Simulation summary

r²SCAN predicts that Ti2Fe2Rh2InAl (P-4m2) has a unit cell volume of 115.6 Å³ and a number of atoms in the cell of 8.
r²SCAN gives Sc3CuZn3Si2 (P-62m) a cell volume of 145.9 Å³ and a number of atoms in the cell of 9.
PBEsol predicts that Ta2Ru3IrAl2 (P4mm) has a cell volume V of 115.2 Å³ and a number of formula units Z of 1.
PBEsol gives YAuS2 (P2/m) a unit cell volume of 179.3 Å³ and a number of formula units Z of 2.
r²SCAN+rVV10 predicts that CdZn2TeSe2 (Cc) has a unit-cell volume (Z = 4) of 624.7 Å³ and a volume per atom of 26.03 Å³.
PBE gives Ru2IrNi (Pmm2) a cell volume (4 atoms) of 53.43 Å³.
PBE predicts that AlB3N2AsP (Cm) has a unit-cell volume (Z = 2) of 246.3 Å³ and a volume per atom of 15.39 Å³.
r²SCAN gives LaCu3 (Cmcm) a conventional cell volume (16 atoms) of 283.4 Å³ and a volume per atom of 17.71 Å³.
r²SCAN+rVV10 predicts that Ba2AgAl (R3m) has a volume of the conventional unit cell (hexagonal axes) of 489.0 Å³ and a number of formula units Z of 3.
PBEsol gives SrZnS2O8 (P-3) a unit cell volume (Z = 1) of 149.2 Å³ and a volume per atom of 12.44 Å³.
r²SCAN+D3(BJ) gives ZrTi2S3H3Br3 (Cm) a conventional cell volume (Z = 2) of 393.7 Å³.
r²SCAN gives RbPSe3 (Immm) a cell volume of 635.7 Å³, a number of atoms in the cell of 20 and a volume per atom of 31.78 Å³.